DFT results

Within r2SCAN+rVV10, C8H20AlN3 (space group P-1) is found to have a cell volume (64 atoms) of 510.7 Å³.

Within PBE, KBa4Sb3O (space group I4/mcm) is found to have a cell volume V (Z = 4) of 1335 Å³.

SrCa3Sn2O8 (space group Pm) was studied in MS0, where its cell volume V equals 191.4 Å³ and its number of atoms in the cell equals 14.

Within r2SCAN+rVV10, Sr3As14 (space group P21/c) is found to have a conventional cell volume of 885.4 Å³ and a number of formula units Z of 2.

BeCdGeSO3 (space group P1) was studied in SCAN0, where its cell volume equals 98.28 Å³, its number of atoms in the cell equals 7 and its volume per atom equals 14.04 Å³.

BeSb2 (space group P-4m2) was studied in r2SCAN+rVV10, where its volume of the conventional unit cell (3 atoms) equals 70.11 Å³.

FeTaO4 (space group Cmm2) was studied in PET-OMat-S (machine-learned potential) (remark: not the ground state), where its cell volume V equals 413.5 Å³ and its number of atoms in the cell equals 36.

Within PBEsol, Cs2BaPtO4 (space group I-4m2) is found to have a conventional cell volume (Z = 2) of 314.8 Å³.

Within r2SCAN, CaCuAs (space group P4/nmm) is found to have a volume of the conventional unit cell of 116.0 Å³ and a number of formula units Z of 2.

Sn3Ge (space group I-42d) was studied in GAM, where its conventional cell volume equals 439.4 Å³ and its number of formula units Z equals 4.

Li4Zn(NH2)6 (space group C2221) was studied in r2SCAN, where its unit cell volume equals 749.8 Å³ and its number of formula units Z equals 4.

Within r2SCAN, Y6PbGe3Si4 (space group P1) is found to have a unit cell volume of 310.4 Å³, a number of formula units Z of 1 and a volume per atom of 22.17 Å³.

Within HSE06, Ag2GaAlS4 (space group I-4) is found to have a volume of the conventional unit cell (16 atoms) of 345.1 Å³ and a volume per atom of 21.57 Å³.

Within SevenNet-0+D3(BJ) (machine-learned potential), CHN5O3 (space group Cc) is found to have a volume of the unit cell of 463.5 Å³ and a number of atoms in the cell of 40.

SmAlSF4 (space group C2/m) was studied in r2SCAN+rVV10, where its conventional cell volume equals 1929 Å³, its number of atoms in the cell equals 140 and its volume per atom equals 13.78 Å³.

Within HSE06+D3, jadarite NaLiHSiB3O8 is found to have a unit cell volume of 579.6 Å³ and a number of atoms in the cell of 60.